Calculated properties

## PaHCl6 [P-1]
r²SCAN+rVV10 results
nearest neighbours (H–Cl): 1.56 Å
nearest neighbours (Pa–Cl): 2.50 Å

## amorphous Al0.9In0.1O1.5 on 4H-SiC
r²SCAN with hybrid band edges results
remark: a learned potential made the glass
hole barrier: 3.10 eV

## melt-quenched amorphous O<sub>71.43</sub>Ta<sub>28.57</sub>, Pd<sub>Ta</sub>
HSE results
remark: this method missed its lab check; a learned potential made the glass
standard deviation over sites of the vertical level above valence band (charge -4 to -3): 0.47 eV

## AlNbO<sub>4</sub> (aluminum niobium oxide) [#65]
GGA-PBEsol results
volume: 10.3 Å³ per atom

## Rb<sub>2</sub>SrNpO<sub>4</sub> (rubidium strontium neptunium oxide) [#10]
r²SCAN+U results
nearest neighbours (Np–O): 2.20 Å
nearest neighbours (Sr–O): 2.52 Å
nearest neighbours (Rb–O): 2.86 Å

## Ta<sub>4</sub>Be<sub>2</sub>C<sub>5</sub> (tantalum beryllium carbide) [#164]
r²SCAN results
net moment: 0.00 μB per atom

## Ta2ZrN3 [P-62c]
GGA-PBEsol results
lowest optical phonon at the zone centre (negative if imaginary): 143.3 cm⁻¹
resistivity from phonons at 300 K (in the basal plane): 28.12 μΩ cm
resistivity from phonons at 300 K (along c): 17.23 μΩ cm
electron-phonon coupling constant λ: 0.293
electrons' mean free path at 300 K: 9.787 nm

## Cu3Nb2O8 [P-1]
r²SCAN results
shear modulus: 29.6 GPa
Young's modulus: 76.4 GPa
Poisson ratio: 0.29
density: 4.88 g/cm³
hydrostatic bulk modulus: 34.8 GPa
universal anisotropy index: 5.9

## NaCl-type ScAs
r²SCAN+SOC results
remark: The undoped crystal's own electrons and holes change the coefficient by 10 μV/K or more up to 10²¹ per cm³ at 300 K, up to 10²¹ at 600 K and up to 10²¹ at 900 K, and the second set's often at heavier doping and lower temperature too. Those values, of which some even have their sign reversed, hang on the overlap, and on giving electrons and holes the same relaxation time. r2SCAN can close a real gap. HSE06 gives these bands no gap
undoped conductivity over relaxation time (300 K): 140 ×10¹⁸ per Ω m s
undoped conductivity over relaxation time (600 K): 140 ×10¹⁸ per Ω m s
undoped conductivity over relaxation time (900 K): 140 ×10¹⁸ per Ω m s

## Mn2NiGaC [P4/mmm]
r²SCAN results
quadrupole coupling size (Ni): 11.8 MHz
highest NQR line (Ni): 5.90 MHz
field gradient Vzz (Ga): 4.23 ×10²¹ V/m²
field gradient's asymmetry (Ga): 0.66
quadrupole coupling size (Ga): 17.5 MHz
highest NQR line (Ga): 9.38 MHz

## Rb<sub>6</sub>Si<sub>2</sub>O<sub>7</sub> [#14]
r²SCAN results
rms displacement along one axis at 298 K (Rb): 0.129 Å
rms displacement along one axis at 298 K (Si): 0.091 Å
rms displacement along one axis at 298 K (O): 0.131 Å

## RbLuFeS<sub>3</sub> (rubidium lutetium iron sulfide) [#11]
r²SCAN+rVV10 results
volume: 25.2 Å³ per atom

## MgInGaO<sub>4</sub> (magnesium indium gallium oxide) [#160]
r²SCANh results
calculated band gap: 3.65 eV

## C15H11N3O3 [P-1]
r²SCAN+rVV10 results
mean Bader charge (C): 0.17 e
mean Bader charge (H): 0.08 e
mean Bader charge (O): -0.74 e
mean Bader charge (N): -0.40 e

## Y<sub>6</sub>WO<sub>12</sub> (yttrium tungsten oxide) [#148]
r²SCAN results
thermal expansion at 300 K (a): 8.8 ppm/K
thermal expansion at 300 K (b): 8.8 ppm/K
thermal expansion at 300 K (c): 6.8 ppm/K

## CdSe(000-1) contacted by Nb<sub>3</sub>Ga
r²SCAN with HSE06 band edges results
remark: this method failed its lab check
electron barrier: 0.36 eV
hole barrier: 1.06 eV

## Zr3CAs [Cmcm]
optPBE-vdW results
density of states within about 0.4 eV of the Fermi level: 0.448 states/eV per atom

## Ir-Ga compound Ir<sub>5</sub>Ga<sub>3</sub> [#65]
r²SCAN results
volume: 14.1 Å³ per atom

## MnAl<sub>2</sub>I<sub>2</sub>Br<sub>6</sub> [#12]
HSE results
calculated band gap: 4.42 eV

## La-Co-Ga-Sn compound La<sub>2</sub>CoGaSn [#123]
r²SCAN results
plasma frequency: 3.12 eV
rms Fermi velocity: 4.31 ×10⁵ m/s
resistivity times mean free path: 23.5 ×10⁻¹⁶ Ω m²
lowest plasma frequency: 2.82 eV
highest plasma frequency: 3.26 eV
resistivity times mean free path along best axis: 21.6 ×10⁻¹⁶ Ω m²

## Ba-In compound BaIn<sub>2</sub> [#74], -0.75% biaxial strain in the (001) plane
r²SCAN results
lowest optical phonon at the zone centre (negative if imaginary): 62.32 cm⁻¹

## Sr<sub>5</sub>Cd<sub>2</sub>Sb<sub>5</sub>F(010) surface [#63], outermost layer a half-occupied layer of Sr, subsurface 2 Sb
r²SCAN+rVV10 results
work function: 2.27 eV

## Hg<sub>3</sub>HfTe<sub>2</sub>F<sub>6</sub> [#164]
r²SCAN+rVV10 results
electron density of states mass: 0.85 m_e
effective density of conduction states at 300 K: 2e+19 per cm³
distance to the next conduction band: 1.06 eV
hole mass: 1.4 m_e
hole density of states mass: 3.0 m_e
effective density of valence states at 300 K: 1.3e+20 per cm³

## ScHfZnIn [P4mm]
MS0 results
energy of formation: -0.34 eV per atom

## Rb<sub>2</sub>MnF<sub>5</sub> (rubidium manganese fluoride) [#123]
r²SCAN+U results
rms displacement along one axis at 0 K (Rb): 0.056 Å
rms displacement along one axis at 0 K (Mn): 0.044 Å
rms displacement along one axis at 0 K (F): 0.073 Å

## C<sub>8</sub>H<sub>5</sub>N<sub>5</sub> [#2]
r²SCAN+rVV10 results
mean electron mass: 6.40 electron masses

## Pa-Cu-Al compound PaCu<sub>4</sub>Al<sub>2</sub> [#139]
r²SCAN results
mean Bader charge (Pa): 1.58 e
mean Bader charge (Cu): -0.93 e
mean Bader charge (Al): 1.07 e

## wurtzite AlN, Zn<sub>Al</sub>
HSE results
transition level above valence band (+1/0): 0.13 eV
transition level below conduction band (+1/0): 5.47 eV
transition level above valence band (0/-1): 0.90 eV
transition level below conduction band (0/-1): 4.70 eV
lab value: AlN (wurtzite, P63mc): defect level above the valence band = 740 meV, or 0.74 eV (film, for Zn, acceptor, photoluminescence)

## Ba<sub>4</sub>SrMn<sub>2</sub>O<sub>9</sub> (barium strontium manganese oxide) [#150]
r²SCAN+U results
distance to the next valence band of its spin: 0.03 eV

## wolframite-type GaTaO<sub>4</sub>, Mg<sub>Ga</sub>, in the growth that favours it most
r²SCAN with HSE06 band edges results
formation energy with Fermi level at valence band top (charge +1): 1.20 eV
formation energy with Fermi level at valence band top (charge 0): 1.81 eV
formation energy with Fermi level at valence band top (charge -1): 2.73 eV

## Ba<sub>6</sub>TeSe<sub>2</sub>S<sub>3</sub> [#12], conduction electrons
r²SCAN+SOC results
Seebeck coefficient at 300 K (doping 1e+18 per cm³): -499 μV/K
Seebeck coefficient at 300 K (doping 1e+19 per cm³): -303 μV/K
Seebeck coefficient at 300 K (doping 1e+20 per cm³): -128 μV/K
Seebeck coefficient at 300 K (doping 1e+21 per cm³): -31 μV/K

## ScHf<sub>4</sub>N<sub>5</sub> (scandium hafnium nitride) [#166]
r²SCAN results
states at the Fermi level: 0.28 per eV per atom